formula; symmetry; case; theory; electronic DOS in a window of about ±0.4 eV centered on the Fermi energy [states/eV per atom]
MgNi₂P₂; I4/mmm, no. 139; Fe substituting for Ni (Fe_Ni), 1-in-10 replacement; HSE; 0.298